Calculated properties

Formula & Space group & Functional & Remark & Enthalpy of formation [eV per atom] & experiment \\
\hline
AlYBa2S5 & Cmc21 & r2SCAN+rVV10 & - & -2.19 & - \\
GaAgTeS & I212121 & DFT (LDA) & doubtful: it includes the strain energy of another functional's geometry & -0.33 & - \\
rutile NbO2 & P42/mnm & DFT (r2SCAN) & - & -2.74 & formation enthalpy = -190.9 kcal/mol (tetragonal, TiO2 type, 298 K) \\
ZrBi3Tl3Se8 & R-3m & r2SCAN+rVV10 & - & -0.70 & - \\
NbAgO3 & Pbcm & SCAN & - & -2.08 & - \\
TcMoHf & Cmcm & r2SCAN+rVV10 & - & -0.27 & - \\
Au3Mn2Sb3 & P31 & r2SCAN+rVV10 & - & -0.15 & - \\
Mo4TiNb & Cmmm & SevenNet-l3i5 (machine-learned potential) & - & -0.15 & - \\